* Al3Zn5La2 [P-4m2], at 3 GPa: DFT (r2SCAN) volumetric strain -3.603 %
* C5P4 [R3c], at 1.5 GPa: r²SCAN+D3(BJ) volumetric strain -13.74 %
* FeNaP [P4/nmm], at 1.5 GPa: DFT (r2SCAN) volumetric strain -2.366 %
* stannite Cu2ZnSiTe4 [I-42m], at 6 GPa: hybrid DFT (HSE06) volumetric strain -8.659 %
* GaBAs2 [R3m], at 2.5 GPa: DFT (r2SCAN) volumetric strain -2.506 %
* Co8TiY3 [R3m], at 5 GPa: DFT (r2SCAN) (remark: doubtful) volumetric strain -3.623 %